{"formula": "IrMo4Zr9", "sg": "P6_3/mmc, #194", "xc": "r2SCAN", "g(EF) [per eV per atom]": 0.91}